First-principles data

* Ni3MgP2 in C2/m: r2SCAN volume of the conventional unit cell 447.8 Å³, number of formula units Z 6
* NbCo in P4/mmm: rVV10 cell volume 29.06 Å³, number of atoms in the cell 2, volume per atom 14.53 Å³
* GaVMg2O5 in Cc: PBE+U cell volume 400.7 Å³, number of formula units Z 4
* Ti3C2Bi in P63/mmc: r2SCAN conventional cell volume (12 atoms) 167.2 Å³
* CdZn2HgTe4 in Pm: Stillinger-Weber (force field) volume of the unit cell (8 atoms) 247.8 Å³, volume per atom 30.98 Å³
* Hg2SrGe2 in I4/mmm: PBEsol volume of the unit cell 241.1 Å³, number of formula units Z 2
* CASN in Cc: PBEsol cell volume 280.6 Å³, number of formula units Z 4
* Cs2SiP2 in Ibam: LAK unit cell volume 673.4 Å³, number of formula units Z 4